Calculated properties

Formula & Space group & Functional & Mean on site force constant (Hg) [N/m] & Mean on site force constant (Cd) [N/m] & Mean on site force constant (S) [N/m] \\
\hline
HgCd₂S₃ & Cc, No. 9 & r2SCAN+rVV10 & 70 & 97 & 124 \\